Task: estimate the DFT-LDA result for zinc-blende CdTe (space group F-43m) (+1.5% biaxial strain in the (111) plane).
Answer: energy relative to the unstrained structure 3.354 meV per atom and average of the two in-plane principal stresses (tension taken as positive) 1.157 GPa

Q: What does RPBE give for O3-LiCoO2 (under biaxial strain of -0.75% in the (0001) plane)?
A: The lowest zone-centre optic mode frequency (negative when imaginary) is 246.4 cm⁻¹.

Task: estimate the r²SCAN+U result for rhombohedral FeF3 (space group R32).
Answer: mass per unit volume 3.23 g/cm³ and energy relative to competing phases 63 meV per atom
As measured, FeF3 (R-3c) has a density of 3.52 g/cm³ (293 K).

Q: What does r2SCAN meta-GGA give for tetragonal Zn2PdO3 (space group P42/mmc)?
A: The mass per unit volume is 6.53 g/cm³, the energy relative to competing phases is 44 meV per atom and the cohesive energy is 3.84 eV atom⁻¹.

Q: What does r²SCAN+rVV10 give for Cs4PdIBr (space group I212121)?
A: The magnetization M is 0.00 μ_B/atom.

Task: estimate the r2SCAN meta-GGA result for SnTaN2 (space group P63/mmc).
Answer: volume per atom 13.7 Å3/atom

Task: estimate the r²SCAN+rVV10 result for rhombohedral RbTaBr6 (space group R-3).
Answer: mass per unit volume 4.89 g/cm³ and cohesive energy 3.58 eV atom⁻¹

Task: estimate the r²SCAN+U result for hexagonal Ba5Mo2Tc2O15 (space group P63/mmc).
Answer: mass per unit volume 6.50 g/cm³ and energy relative to competing phases 16 meV per atom